DFT results

With r2SCAN meta-GGA, we obtain for LiNbN2 (Pnma) a calculated band gap of 1.5 eV.